Calculated properties

According to r2SCAN+rVV10, PtRhS4 [C2/m] has a volume of the unit cell of 206.6 Å³, a number of formula units Z of 2 and a volume per atom of 17.22 Å³.